Calculated properties

According to r2SCAN, B2 ScAg (space group Pm-3m) has a unit cell volume (2 atoms) of 39.83 Å³.